Computed values

r²SCAN+U predicts that monoclinic RhCoCa3O6 (space group C2/c) has a ΔE_hull of 20 meV per atom and a mass density of 4.81 g/cm³.

DFT-r2SCAN predicts that orthorhombic K3ErSi3O10H2 (space group Pnma) has a splitting of the top two valence bands of 0.00 eV.

r²SCAN+U shifted to the HSE06 gap gives trigonal Mn2Ac3LiO9 (space group P-3m1) a long-wavelength refractive index of 2.26, an electronic dielectric constant of 5.10, a real part of the complex refractive index at 589 nm of 2.34, a Δn (long-wavelength limit) of 0.009, an optical anisotropy Δn (589 nm) of 0.011 and an Abbe number (νd) of 21.

DFT-r2SCAN gives tetragonal Fe2CsAs2 (space group I4/mmm) a bulk elastic modulus of 35 GPa.